DFT results

Ba₂IrCu in R3m, No. 160 | PBEsol + spin-orbit coupling | median phonon energy weighted by contribution to the resistivity at 77 K 7.8 meV
B33 HfNi | PBEsol + spin-orbit coupling | median phonon energy weighted by contribution to the resistivity at 77 K 9.6 meV
Sc₅AsSe₄ in Immm, No. 71 | r²SCAN | median phonon energy weighted by contribution to the resistivity at 77 K 13 meV
half-Heusler MgPdSb | PBEsol + spin-orbit coupling | median phonon energy weighted by contribution to the resistivity at 77 K 12 meV